Simulation summary

Crystal	Symmetry	Method	Unit cell volume [Å³]	Number of atoms in the cell
P4O9	Cc	r2SCAN+D4	697.3	52